Computed values

| formula | theory | remark | S$_{vib}$ at T = 300 K [k_B per atom] | vibrational zero-point energy [meV/atom] |
|---|---|---|---|---|
| amorphous Al$_{0.9}$Si$_{0.1}$O$_{x}$N$_{y}$ (N/(N+O) = 0.27) | r2SCAN+rVV10 | a learned potential made the glass | 1.50 | 94.1 |
| amorphous Hf76Ti13La11 oxide | r2SCAN+rVV10 | a learned potential made the glass | 2.47 | 67.0 |
| amorphous Ni38Co30Fe20B12 | r2SCAN meta-GGA | a learned potential made the glass; some cells are partly ordered | 3.31 | 43.0 |
| Co$_{74}$Nb$_{8}$P$_{18}$ glass | r2SCAN meta-GGA | a learned potential made the glass | 3.38 | 40.1 |